Computed values

When tetragonal CdZnGe<sub>2</sub>As<sub>4</sub> (space group #82) is calculated with HSE06 with spin–orbit coupling, the undoped Seebeck coefficient with scattering by density of states (600 K) is -563 μV/K and the undoped Seebeck coefficient with scattering by density of states (900 K) is -363 μV/K. We ran r2SCAN with spin–orbit coupling on Li8Pb3 (space group R-3m) (remark: The undoped crystal's own electrons and holes change the coefficient by 10 μV/K or more up to 10²⁰ per cm³ at 300 K, up to 10²¹ at 600 K and up to 10²¹ at 900 K, and the second set's often at heavier doping and lower temperature too. Those values hang on the overlap, and on giving electrons and holes the same relaxation time. r2SCAN can close a real gap. HSE06 gives these bands no gap) and found that its undoped Seebeck coefficient with scattering by density of states (300 K) is 1 μV/K, its undoped Seebeck coefficient with scattering by density of states (600 K) is -2 μV/K and its undoped Seebeck coefficient with scattering by density of states (900 K) is -5 μV/K. We ran HSE06 with spin–orbit coupling on tetragonal BaGe<sub>2</sub>As<sub>2</sub> (space group #105) and found that its undoped Seebeck coefficient with scattering by density of states (600 K) is 458 μV/K and its undoped Seebeck coefficient with scattering by density of states (900 K) is 329 μV/K. When orthorhombic Ca<sub>3</sub>SiO (space group #62) is calculated with HSE06 with spin–orbit coupling, the undoped Seebeck coefficient with scattering by density of states (600 K) is -104 μV/K and the undoped Seebeck coefficient with scattering by density of states (900 K) is -63 μV/K. When monoclinic RuPSe (space group #14) is calculated with r2SCAN with spin–orbit coupling (remark: The undoped crystal's own electrons and holes change the coefficient by 10 μV/K or more up to 10¹⁹ per cm³ at 600 K and up to 10²⁰ at 900 K, and the second set's often at heavier doping and lower temperature too. Those values hang on the gap, and on giving electrons and holes the same relaxation time. r2SCAN usually makes a gap too narrow. HSE06 gives these bands a gap of 0.81 eV), the undoped Seebeck coefficient with scattering by density of states (300 K) is 447 μV/K, the undoped Seebeck coefficient with scattering by density of states (600 K) is 247 μV/K and the undoped Seebeck coefficient with scattering by density of states (900 K) is 176 μV/K. When cubic SmN (space group #225) is calculated with r2SCAN with spin–orbit coupling (remark: The undoped crystal's own electrons and holes change the coefficient by 10 μV/K or more up to 10¹⁹ per cm³ at 300 K, up to 10²⁰ at 600 K and up to 10²⁰ at 900 K, and the second set's often at heavier doping and lower temperature too. Those values, of which some even have their sign reversed, hang on the gap, and on giving electrons and holes the same relaxation time. r2SCAN usually makes a gap too narrow. In the DFT code and without spin-orbit coupling, HSE06 gives these bands a gap of 0.65 eV), the undoped Seebeck coefficient with scattering by density of states (300 K) is -293 μV/K, the undoped Seebeck coefficient with scattering by density of states (600 K) is -184 μV/K and the undoped Seebeck coefficient with scattering by density of states (900 K) is -145 μV/K. We ran HSE06 with spin–orbit coupling on tetragonal MgHg<sub>3</sub>Se<sub>4</sub> (space group #121) and found that its undoped Seebeck coefficient with scattering by density of states (600 K) is -550 μV/K and its undoped Seebeck coefficient with scattering by density of states (900 K) is -354 μV/K. When rhombohedral As<sub>2</sub>TeSe<sub>2</sub> (space group #166) is calculated with r2SCAN with spin–orbit coupling (remark: The undoped crystal's own electrons and holes change the coefficient by 10 μV/K or more up to 10¹⁹ per cm³ at 600 K and up to 10²⁰ at 900 K, and the second set's often at heavier doping and lower temperature too. Those values, of which some even have their sign reversed, hang on the gap, and on giving electrons and holes the same relaxation time. r2SCAN usually makes a gap too narrow. HSE06 gives these bands a gap of 0.52 eV), the undoped Seebeck coefficient with scattering by density of states (300 K) is -510 μV/K, the undoped Seebeck coefficient with scattering by density of states (600 K) is -263 μV/K and the undoped Seebeck coefficient with scattering by density of states (900 K) is -178 μV/K. We ran r2SCAN with spin–orbit coupling on rhombohedral SnGe<sub>7</sub>Te<sub>8</sub> (space group #160) (remark: The undoped crystal's own electrons and holes change the coefficient by 10 μV/K or more up to 10¹⁸ per cm³ at 600 K and up to 10¹⁹ at 900 K, and the second set's often at heavier doping and lower temperature too. Those values hang on the gap, and on giving electrons and holes the same relaxation time. r2SCAN usually makes a gap too narrow. HSE06 gives these bands a gap of 0.53 eV) and found that its undoped Seebeck coefficient with scattering by density of states (300 K) is 399 μV/K, its undoped Seebeck coefficient with scattering by density of states (600 K) is 119 μV/K and its undoped Seebeck coefficient with scattering by density of states (900 K) is 84 μV/K. When orthorhombic BaP<sub>4</sub>Te<sub>2</sub> (space group #62) is calculated with r2SCAN with spin–orbit coupling (remark: The undoped crystal's own electrons and holes change the coefficient by 10 μV/K or more up to 10¹⁸ per cm³ at 900 K, and the second set's often at heavier doping and lower temperature too. Those values hang on the gap, and on giving electrons and holes the same relaxation time. r2SCAN usually makes a gap too narrow. HSE06 gives these bands a gap of 1.64 eV), the undoped Seebeck coefficient with scattering by density of states (900 K) is -536 μV/K. When tetragonal Sr<sub>2</sub>RhTaO<sub>6</sub> (space group #87) is calculated with r2SCAN with spin–orbit coupling (remark: The undoped crystal's own electrons and holes change the coefficient by 10 μV/K or more up to 10¹⁸ per cm³ at 900 K, and the second set's often at heavier doping and lower temperature too. Those values hang on the gap, and on giving electrons and holes the same relaxation time. r2SCAN usually makes a gap too narrow. HSE06 gives these bands a gap of 2.99 eV), the undoped Seebeck coefficient with scattering by density of states (900 K) is -854 μV/K. When NaCl-type SnS is calculated with HSE06 with spin–orbit coupling, the undoped Seebeck coefficient with scattering by density of states (300 K) is -19 μV/K, the undoped Seebeck coefficient with scattering by density of states (600 K) is 18 μV/K and the undoped Seebeck coefficient with scattering by density of states (900 K) is 29 μV/K. We ran r2SCAN with spin–orbit coupling on monoclinic Sr<sub>6</sub>Cu(CN<sub>2</sub>)<sub>2</sub>N<sub>3</sub> (space group #14) (remark: The undoped crystal's own electrons and holes change the coefficient by 10 μV/K or more up to 10¹⁸ per cm³ at 900 K, and the second set's often at heavier doping and lower temperature too. Those values hang on the gap, and on giving electrons and holes the same relaxation time. r2SCAN usually makes a gap too narrow. HSE06 gives these bands a gap of 2.31 eV; The holes are so heavy that they may hop rather than move in bands, which the calculation assumes) and found that its undoped Seebeck coefficient with scattering by density of states (900 K) is -854 μV/K. When monoclinic Mg<sub>2</sub>Sn<sub>2</sub>AsP<sub>3</sub> (space group #5) is calculated with r2SCAN with spin–orbit coupling, the undoped Seebeck coefficient with scattering by density of states (900 K) is -857 μV/K. We ran HSE06 with spin–orbit coupling on orthorhombic Ca<sub>2</sub>GeSe<sub>3</sub> (space group #71) and found that its undoped Seebeck coefficient with scattering by density of states (900 K) is -877 μV/K. When orthorhombic Ba<sub>2</sub>InAsS<sub>5</sub> (space group #36) is calculated with HSE06 with spin–orbit coupling, the undoped Seebeck coefficient with scattering by density of states (900 K) is -384 μV/K.